First-principles data

SiSe₂ [#136] / r2SCAN meta-GGA / conventional cell volume 131.5 Å³ / number of atoms in the cell 6
RbBa₄B₃N₆ [#229] / r2SCAN meta-GGA / conventional cell volume (Z = 2) 540.1 Å³ / volume per atom 19.29 Å³